First-principles data

Q: What does r2SCAN meta-GGA give for triclinic Cs2Li2SiO4 in P-1, No. 2?
A: The Cs-projected mean phonon frequency is 72 cm^-1, the Li-projected mean phonon frequency is 429 cm^-1, the Si-projected mean phonon frequency is 566 cm^-1 and the O-projected mean phonon frequency is 425 cm^-1.

Task: estimate the r2SCAN meta-GGA result for orthorhombic ZrMo2O8 in Pmn21, No. 31.
Answer: Zr-projected mean phonon frequency 216 cm^-1, Mo-projected mean phonon frequency 297 cm^-1 and O-projected mean phonon frequency 422 cm^-1

Task: estimate the r2SCAN+rVV10 result for hexagonal Ba3V2S7 in P63, No. 173.
Answer: Ba-projected mean phonon frequency 84 cm^-1, V-projected mean phonon frequency 260 cm^-1 and S-projected mean phonon frequency 219 cm^-1

Q: What does r2SCAN meta-GGA give for rhombohedral La6NbO12 in R-3, No. 148?
A: The La-projected mean phonon frequency is 121 cm^-1, the Nb-projected mean phonon frequency is 203 cm^-1 and the O-projected mean phonon frequency is 332 cm^-1.

Q: What does r2SCAN+U give for triclinic Ni5(SeO3)4Br2 in P-1, No. 2?
A: The Ni-projected mean phonon frequency is 201 cm^-1, the Se-projected mean phonon frequency is 263 cm^-1, the Br-projected mean phonon frequency is 93 cm^-1 and the O-projected mean phonon frequency is 461 cm^-1.

Q: What does r2SCAN meta-GGA give for cubic Ba4CaCu3O9 in Pm-3n, No. 223?
A: The Ba-projected mean phonon frequency is 102 cm^-1, the Ca-projected mean phonon frequency is 269 cm^-1, the Cu-projected mean phonon frequency is 233 cm^-1 and the O-projected mean phonon frequency is 327 cm^-1.

Q: What does r2SCAN meta-GGA give for monoclinic CuTi2O2(PO4)2 in P21/c, No. 14?
A: The Cu-projected mean phonon frequency is 198 cm^-1, the Ti-projected mean phonon frequency is 337 cm^-1, the P-projected mean phonon frequency is 646 cm^-1 and the O-projected mean phonon frequency is 500 cm^-1.

Q: What does r2SCAN meta-GGA give for MnNiAs in P-62m?
A: The Mn-projected mean phonon frequency is 155 cm^-1, the Ni-projected mean phonon frequency is 161 cm^-1 and the As-projected mean phonon frequency is 182 cm^-1.

Task: estimate the r2SCAN meta-GGA result for CuAu-ordered GaAs0.5P0.5.
Answer: Ga-projected mean phonon frequency 179 cm^-1, As-projected mean phonon frequency 194 cm^-1 and P-projected mean phonon frequency 311 cm^-1

Q: What does r2SCAN+rVV10 give for CuPt-type In0.5Ga0.5As?
A: The In-projected mean phonon frequency is 129 cm^-1, the Ga-projected mean phonon frequency is 165 cm^-1 and the As-projected mean phonon frequency is 178 cm^-1.

Task: estimate the r2SCAN meta-GGA result for rhombohedral CdO in R3m, No. 160.
Answer: centroid of the phonon DOS 254 cm^-1, θD (from mean phonon frequency) 488 K, largest gap in the vibrational density of states (VDOS) 140 cm^-1, vibrational energy at 0 K 47.3 meV per atom and constant-volume specific heat capacity at 298 K 0.331 J/(g K)
Experimentally, CdO (NaCl type, Fm-3m) has a Debye temperature of 255 K (298 K, diffraction, X-ray Debye-Waller factors).

Q: What does r2SCAN+U give for ZnNiTiO4 in Imma?
A: The Zn-projected mean phonon frequency is 184 cm^-1, the Ni-projected mean phonon frequency is 228 cm^-1, the Ti-projected mean phonon frequency is 285 cm^-1 and the O-projected mean phonon frequency is 452 cm^-1.

Task: estimate the r2SCAN meta-GGA result for monoclinic Ag3ZnF6 in P21/c, No. 14.
Answer: Ag-projected mean phonon frequency 100 cm^-1, Zn-projected mean phonon frequency 187 cm^-1 and F-projected mean phonon frequency 235 cm^-1

Q: What does r2SCAN meta-GGA give for monoclinic Na2Gd2MgSi4O12F2 in P21/c, No. 14?
A: The Na-projected mean phonon frequency is 159 cm^-1, the Gd-projected mean phonon frequency is 140 cm^-1, the Mg-projected mean phonon frequency is 348 cm^-1, the Si-projected mean phonon frequency is 590 cm^-1, the O-projected mean phonon frequency is 503 cm^-1 and the F-projected mean phonon frequency is 297 cm^-1.

Q: What does r2SCAN+rVV10 give for orthorhombic Cs2P2S6 in Immm, No. 71?
A: The Cs-projected mean phonon frequency is 59 cm^-1, the P-projected mean phonon frequency is 400 cm^-1 and the S-projected mean phonon frequency is 231 cm^-1.

Task: estimate the r2SCAN+rVV10 result for triclinic YAsS4 in P-1, No. 2.
Answer: Y-projected mean phonon frequency 139 cm^-1, As-projected mean phonon frequency 224 cm^-1 and S-projected mean phonon frequency 239 cm^-1